Calculations on the (10-11) surface of RhCo4 [R-3m] (8.8 Å film) with r²SCAN yield an average DOS within approximately ±0.2 eV of the Fermi level of 0.895 states/eV per atom, an electron spin polarization in an energy window around EF of -58.60 % and a largest atomic spin magnetic moment of 2.171 Bohr magnetons.
Calculations on Sr-terminated SrHfO3(101) covered by Cu(001) with r²SCAN+rVV10 (remark: this method failed a lab check: a work of adhesion's change between two substrates) yield a work of separation (WoS) of 1.02 J m⁻², an effective work of adhesion min(W_sep, 2γ_metal) of 1.02 J m⁻² and a contact angle θ of 120 °.